Simulation summary

| Crystal | Symmetry | Theory | Result |
|---|---|---|---|
| hexagonal HfVN2 | P-6m2 | PET-OMat-S (machine-learned potential) | unit cell volume (4 atoms) 48.69 Å³; volume per atom 12.17 Å³ |
| monoclinic Nb2PtTe6 | C2/m | r2SCAN+rVV10 | unit-cell volume 491.8 Å³; number of formula units Z 2 |
| monoclinic palladium selenate (PdSeO4) | C2/c | DFT (PBEsol) | cell volume V (24 atoms) 379.4 Å³ |
| rhombohedral YCo3 | R-3m | PET-OMat-S (machine-learned potential) | volume of the unit cell (hexagonal axes, Z = 9) 516.5 Å³ |
| cubic tungsten phosphide (WP) | F-43m | r2SCAN meta-GGA | cell volume (8 atoms) 156.8 Å³; volume per atom 19.60 Å³ |
| sanbornite (barium disilicate) | - | r2SCAN meta-GGA | conventional cell volume (32 atoms) 483.5 Å³; volume per atom 15.11 Å³ |
| trigonal MgZrCSe | P3m1 | vdW-DF | unit cell volume 93.49 Å³; number of atoms in the cell 4 |
| alpha-iron | - | r2SCAN meta-GGA | unit-cell volume (2 atoms) 23.55 Å³ |
| monoclinic In2Ga4Te3S3 | Cm | rVV10 | unit cell volume 670.4 Å³; number of atoms in the cell 24 |
| tetragonal CoAu2Ni2 | I4mm | EAM (force field) | unit cell volume 134.3 Å³; number of formula units Z 2; volume per atom 13.43 Å³ |
| LiBi2NbO6 | Pm | SevenNet-0 (machine-learned potential) | unit cell volume (Z = 1) 170.2 Å³; volume per atom 17.02 Å³ |
| CdMn2S3 | Cc | r2SCAN meta-GGA | conventional cell volume 543.4 Å³; number of formula units Z 4 |